When SiGe in Cm is calculated with GFN1-xTB (tight binding), the volume of the unit cell is 462.3 Å³, the number of formula units Z is 10 and the volume per atom is 23.12 Å³.
When Mg4Pd5Cu in P4/mmm is calculated with DFT-r2SCAN, the cell volume V (10 atoms) is 151.2 Å³.
When K4Cu11Se13 in I-42m is calculated with r²SCAN+rVV10, the unit cell volume is 1254 Å³ and the number of atoms in the cell is 56.
When RhInSb in F-43m is calculated with DFT-r2SCAN, the unit cell volume is 256.0 Å³ and the number of atoms in the cell is 12.
We ran DFT-PBEsol on tetragonal LiO in P4$_{2}$/mnm and found that its unit cell volume (8 atoms) is 77.30 Å³.
We ran SevenNet-0 (machine-learned potential) on HgPdO2 in Pmna and found that its cell volume V (8 atoms) is 120.4 Å³.
We ran r²SCAN+D3(BJ) on hexagonal Sr$_{3}$Na$_{3}$P$_{2}$Sb in P-62m and found that its volume of the conventional unit cell is 240.6 Å³ and its number of atoms in the cell is 9.
We ran DFT-r2SCAN on tetragonal Zn$_{8}$Mg$_{19}$N$_{18}$ in I4/mmm and found that its cell volume is 1438 Å³ and its number of atoms in the cell is 90.
When tetragonal Nb$_{2}$V in I4/mmm is calculated with DFT-r2SCAN, the conventional cell volume is 98.80 Å³, the number of atoms in the cell is 6 and the volume per atom is 16.47 Å³.
We ran DFT-PBEsol on Hf2Co3Fe in R-3m and found that its conventional cell volume (hexagonal axes) is 235.8 Å³, its number of formula units Z is 3 and its volume per atom is 13.10 Å³.
When cadmoselite (CdSe) is calculated with HSE06+D3, the cell volume is 110.9 Å³, the number of atoms in the cell is 4 and the volume per atom is 27.73 Å³.
We ran DFT-r2SCAN on tetragonal Pt$_{4}$Co$_{3}$Nb in P4/mmm and found that its cell volume is 112.3 Å³, its number of atoms in the cell is 8 and its volume per atom is 14.04 Å³.
We ran DFT-PBEsol on monoclinic Bi$_{3}$AlIn$_{2}$ in Cm and found that its conventional cell volume (12 atoms) is 334.4 Å³.
When KYS2 in R-3m is calculated with DFT-r2SCAN, the conventional cell volume (hexagonal axes, 12 atoms) is 310.6 Å³ and the volume per atom is 25.88 Å³.
When Sc3Ni8Sn in R3m is calculated with DFT-r2SCAN, the volume of the unit cell (hexagonal axes) is 481.7 Å³ and the number of atoms in the cell is 36.
When chalcopyrite GaCuS$_{2}$ is calculated with DFT-PBE, the volume of the conventional unit cell (16 atoms) is 307.0 Å³.